First-principles data

formula & space group & method & width of the Fermi-level window between the doping limits [eV] \\
\hline
cubic ordered In₀.₂₅Ga₀.₇₅Sb & P4̄3m & derived from HSE06, and from the study of doping limits (r2SCAN+rVV10, against HSE06's band edges) & 1.72 \\